DFT results

We ran r2SCAN+U on VTaTiO6 (space group P42nm, No. 102) and found that its net moment per formula unit is 0.00 μB.
We ran BEEF-vdW on TiCo (space group Pm-3m) (remark: doubtful) and found that its net moment per formula unit is 0.89 μB.
We ran mBEEF on RuNaO3 (space group R-3c, No. 167) (remark: not the ground state) and found that its net moment per formula unit is 2.21 μB.
We ran r2SCAN on Sn6Ti10Sb (space group P-31m, No. 162) and found that its net moment per formula unit is 0.00 μB.
We ran HSE06 on SrCsF3 (space group Pm-3m, No. 221) and found that its net moment per formula unit is 0.00 μB.
We ran PBEsol on Bi4UY3 (space group Pm-3m, No. 221) (remark: another spin order may be lower) and found that its net moment per formula unit is 2.82 μB.
We ran r2SCAN+rVV10 on CsIOF4 (space group Pnma, No. 62) and found that its net moment per formula unit is 0.00 μB.
We ran r2SCAN+rVV10 on Nb2CaO6 (space group Fm-3m, No. 225) and found that its net moment per formula unit is 0.00 μB.
When SnY4N3 (space group P63/mmc, No. 194) is calculated with r2SCAN+rVV10, the net moment per formula unit is 0.00 μB.
When MnClF2 (space group P4/mbm) is calculated with r2SCAN+U, the net moment per formula unit is 4.0 μB.
When Sc2SrS4 (space group Pnma, No. 62) is calculated with r2SCAN, the net moment per formula unit is 0.00 μB.
We ran r2SCAN+rVV10 on Al6PbP6Te2S24 (space group P1, No. 1) and found that its net moment per formula unit is 0.00 μB.
When Mo2LiBO8 (space group P2, No. 3) is calculated with r2SCAN, the net moment per formula unit is 0.00 μB.
When WBe4N4 (space group R3m, No. 160) is calculated with PBE, the net moment per formula unit is 0.00 μB.
When RhNi2Ba (space group R-3m, No. 166) is calculated with r2SCAN, the net moment per formula unit is 0.00 μB.
We ran r2SCAN+rVV10 on LiSn3 (space group Pm-3m) and found that its net moment per formula unit is 0.00 μB.
When Mn3TlO8 (space group C2/m, No. 12) is calculated with r2SCAN+U, the net moment per formula unit is 6.0 μB.
We ran r2SCAN on SnInPd4Mn2 (space group R-3m, No. 166) and found that its net moment per formula unit is 8.87 μB.
When AlMn (space group I41/amd, No. 141) is calculated with PBEsol+SOC, the net moment per formula unit is 2.59 μB.
We ran r2SCAN+rVV10 on AlZr3N (space group Cmcm, No. 63) and found that its net moment per formula unit is 0.00 μB.
When SnFeLiO4 (space group Imma, No. 74) is calculated with r2SCAN+U, the net moment per formula unit is 0.00 μB.
We ran r2SCAN on Au2AsP2 (space group C2/m, No. 12) and found that its net moment per formula unit is 0.00 μB.
When LaPtBr (space group P21/c) is calculated with PBE, the net moment per formula unit is 0.00 μB.
When α-Bi2Mg3 (space group P-3m1, No. 164) is calculated with r2SCAN, the net moment per formula unit is 0.00 μB.